Simulation summary

Hf3ZrO8 (P1) by r2SCAN meta-GGA (remark: signs depend on the cell's orientation) -> Pockels coefficient (r32) -7.11 pm/V, Pockels coefficient (r22) 6.75 pm/V, Pockels coefficient (r12) -2.41 pm/V, Pockels coefficient (r43) -1.93 pm/V, Pockels coefficient (r61) -1.22 pm/V, Pockels coefficient (r33) -0.27 pm/V
RbInBiH (P3m1), lattice fixed to that of RbGaBiH by MACE-MPA-0 (machine-learned potential) -> elastic constant C44 18.99 GPa, Poisson's ratio (Hill average) 0.351, longitudinal speed of sound in a polycrystal 2.890 km/s, transverse speed of sound in a polycrystal 1.386 km/s, elastic Debye temperature 152.2 K
HfV4W (F-43m) by r2SCAN meta-GGA -> magnetisation 0.038 T, spin polarisation at Fermi level -18 %
Sr3Au4Si4 (Immm) by r2SCAN meta-GGA -> elastic constant (C11) 144 GPa, elastic constant (C12) 42.3 GPa, elastic constant (C13) 66.4 GPa, elastic constant (C22) 101 GPa, elastic constant (C23) 60.7 GPa, elastic constant (C33) 142 GPa
Ag3NbSe4 (P-43m) by r2SCAN+rVV10 and r2SCAN (remark: signs depend on the cell's orientation) -> piezoelectric strain coefficient (d14) -10.7 pC/N
CrAu3 (Pm-3m) by rVV10 -> lowest optical phonon at the zone centre (negative if imaginary) 75.03 cm⁻¹
2H-MoTe2 (P63/mmc) by optB86b-vdW -> net magnetic moment 0.00 μB per atom
AgNiPd2O6 (C2/m) by r2SCAN+U (remark: without LO-TO splitting) -> highest zone-center phonon frequency 596 cm⁻¹
ScNb3(PO4)6 (R3) by r2SCAN meta-GGA -> vibrational free energy (50 K) 94 meV/atom, vibrational free energy (100 K) 92 meV/atom, vibrational free energy (200 K) 85 meV/atom, vibrational free energy (298 K) 71 meV/atom, vibrational free energy (600 K) -1 meV/atom, vibrational free energy (1000 K) -148 meV/atom
CuSbS3 (R-3), Si_Sb, growth conditions giving the lowest defect formation energy by r2SCAN+rVV10 with HSE06 band edges (remark: further charges may be stable) -> formation energy with Fermi level at valence band top (charge +1) 1.44 eV, formation energy with Fermi level at valence band top (charge -1) 1.75 eV
LiAg2PuO4 (P2/m) by r2SCAN+U -> volume 14.4 Å³ per atom
HfO2 (001) (tetragonal zirconia structure) covered by Au (111) by r2SCAN+rVV10 with HSE06 band edges -> electron barrier 2.15 eV [observed: Au on HfO2: Schottky barrier for electrons 3.7 eV (film, internal photoemission)]
LiAcBe2H8 (P-3) by r2SCAN meta-GGA -> volume 10.4 Å³ per atom
Ho3Au3Sb4 (I-43d) by r2SCAN meta-GGA -> vibrational free energy (50 K) 18 meV/atom, vibrational free energy (100 K) 10 meV/atom, vibrational free energy (200 K) -19 meV/atom, vibrational free energy (298 K) -61 meV/atom, vibrational free energy (600 K) -232 meV/atom, vibrational free energy (1000 K) -519 meV/atom
FrAgThS3 (Cmcm) by HSE06 hybrid DFT -> computed least direct gap 3.34 eV, computed band gap with spin-orbit coupling 3.28 eV, computed least direct gap with spin-orbit coupling 3.33 eV
Cd2HfSnO6 (P2_1/c) by SevenNet-0 (machine-learned potential) -> bulk modulus 164 GPa
CsCdUBr6 (P312) by r2SCAN+U -> distance to the next valence band of its spin 0.00 eV, distance to the valence top of the other spin 2.40 eV
EuAmV2O8 (I-4m2) by r2SCAN meta-GGA -> electrons per atom (filled shells, Am 5f) 6.1, band centre from the Fermi level (filled shells, Am 5f) -0.91 eV, electrons per atom (filled shells, V 3d) 2.9, band centre from the Fermi level (filled shells, V 3d) -4.63 eV, electrons per atom (filled shells, O 2p) 4.7, band centre from the Fermi level (filled shells, O 2p) -3.61 eV
Mo2Mn3Si (R-3m) by r2SCAN meta-GGA -> field gradient Vzz (Mo) -3.38 ×10²¹ V/m², field gradient's asymmetry (Mo) 0.43, quadrupole coupling size (Mo) 1.80 MHz, highest NQR line (Mo) 0.522 MHz, field gradient Vzz (Mn) -2.60 ×10²¹ V/m², field gradient's asymmetry (Mn) 0.77
NiAgAu2In2 (P3m1) by DFT (PBEsol) (remark: without LO-TO splitting) -> highest zone-center phonon frequency 171 cm⁻¹
ZnGa2Se2S2 (C2), hole carriers by HSE06 + spin-orbit coupling -> highest power factor over relaxation time (with a coefficient of at least 100 microvolt per K, 300 K) 9.0 ×10¹⁰ W/(m K² s)
Pd12NiSn3 (P4/mmm), neutral N interstitial, 32-atom cell, from the pure elements by r2SCAN+rVV10 -> formation energy 0.66 eV
3R-NbSe2 (R3m), -1% uniaxial strain along [11-20] by optB88-vdW -> lowest optical phonon at the zone centre (negative if imaginary) 126.6 cm⁻¹
Pd3CuGa2 (Ibam) by r2SCAN meta-GGA -> field gradient Vzz (Cu) -3.11 ×10²¹ V/m², field gradient's asymmetry (Cu) 0.19, quadrupole coupling size (Cu) 16.5 MHz, highest NQR line (Cu) 8.32 MHz, field gradient Vzz (Ga) -5.15 ×10²¹ V/m², field gradient's asymmetry (Ga) 0.08